PtRh3 (space group C2/m, No. 12) | DFT-r2SCAN | conventional cell volume: 112.9 Å³ | number of atoms in the cell: 8
TlRbO2 (space group R-3m, No. 166) | DFT-r2SCAN | volume of the unit cell (hexagonal axes): 201.8 Å³ | number of formula units Z: 3
SbNO (space group P32) | PBEsol+D3 | volume of the unit cell (9 atoms): 141.9 Å³ | volume per atom: 15.76 Å³
bixbyite La2O3 | DFT-r2SCAN | cell volume V (Z = 16): 1468 Å³ | volume per atom: 18.35 Å³
NiCo2TiSi2 (space group Pmn21, No. 31) | SevenNet-l3i5 (machine-learned potential) | unit cell volume (Z = 2): 143.8 Å³
Zn7Hf (space group Fm-3m, No. 225) | rMS-RPBEl | cell volume (Z = 4): 504.7 Å³
Ag3AsS4 (space group I-42m) | SevenNet-0 (machine-learned potential) | unit cell volume (Z = 2): 375.0 Å³ | volume per atom: 23.44 Å³
CaMgGe (space group P63/mmc) | DFT-r2SCAN | unit cell volume (Z = 2): 140.0 Å³ | volume per atom: 23.33 Å³
Ti2FeS2Se2 (space group C2/m, No. 12) | MACE-MPA-0 (machine-learned potential) | conventional cell volume (14 atoms): 243.2 Å³
α-SnTe | DFT-PBEsol | cell volume (hexagonal axes): 186.7 Å³ | number of formula units Z: 3
C24H42As2Cl2Pt (space group P-1) | r²SCAN+rVV10 | unit cell volume (Z = 1): 660.3 Å³
ZnBe3Se4 (space group I-42m) | DFT-HSE06 | cell volume V (16 atoms): 295.0 Å³
GaPtW4S8 (space group F-43m, No. 216) | DFT-HSE06 | cell volume (Z = 4): 1009 Å³
PbBiSbO6 (space group P312) | MACE-MPA-0 (machine-learned potential) | cell volume V: 144.8 Å³ | number of atoms in the cell: 9
TiCu2Hg (space group Fm-3m) | DFT-r2SCAN | unit cell volume (16 atoms): 233.9 Å³
Bi4Mg2CaBa (space group Imma, No. 74) | DFT-PBEsol | unit cell volume: 1002 Å³ | number of formula units Z: 4
TaSnSe4 (space group P-3m1) | rev-vdW-DF2 | volume of the conventional unit cell: 144.3 Å³ | number of formula units Z: 1 | volume per atom: 24.06 Å³
As4O2SeS3 (space group P1) | rVV10 | volume of the conventional unit cell (10 atoms): 216.4 Å³ | volume per atom: 21.64 Å³
NbMoSe4 (space group P-6m2) | PBE+D3(BJ) | unit-cell volume (6 atoms): 122.5 Å³
Ga2Al3P3Bi2 (space group Imm2, No. 44) | DFT-r2SCAN | cell volume: 488.6 Å³ | number of atoms in the cell: 20
MoWGeSi3 (space group P4mm, No. 99) | DFT-PBEsol | volume of the unit cell: 82.48 Å³ | number of formula units Z: 1 | volume per atom: 13.75 Å³
Cu3Si (space group Pm-3m) | MACE-MPA-0 (machine-learned potential) | conventional cell volume (Z = 1): 48.11 Å³
PtYP (space group P-6m2, No. 187) | DFT-r2SCAN | unit-cell volume (3 atoms): 57.09 Å³
GaNaS2 (space group C2, No. 5) | r²SCAN+rVV10 | conventional cell volume (Z = 16): 1360 Å³
hcp Ho | AM05 | cell volume V (2 atoms): 59.90 Å³
SnTiSrBaO6 (space group Pmmm, No. 47) | MACE-MPA-0 (machine-learned potential) | conventional cell volume (10 atoms): 134.2 Å³ | volume per atom: 13.42 Å³
HgZnMg2Te4 (space group Pm, No. 6) | DFT-PBEsol | unit cell volume: 258.0 Å³ | number of formula units Z: 1
MnK2O2 (space group I4/mmm, No. 139) | r²SCAN+U | conventional cell volume: 202.9 Å³ | number of atoms in the cell: 10
NiSmSb2 (space group P4/nmm, No. 129) | DFT-r2SCAN | unit cell volume (Z = 2): 183.7 Å³
Sn2Pb3Se5 (space group Immm, No. 71) | PET-MAD-S 1.6 (machine-learned potential) | volume of the unit cell (20 atoms): 575.6 Å³
CdZn3Te4 (space group Pmm2) | DFT-r2SCAN | volume of the unit cell: 240.9 Å³ | number of formula units Z: 1 | volume per atom: 30.12 Å³
InTe3 (space group Im-3) | DFT-r2SCAN | volume of the conventional unit cell (Z = 8): 1233 Å³ | volume per atom: 38.54 Å³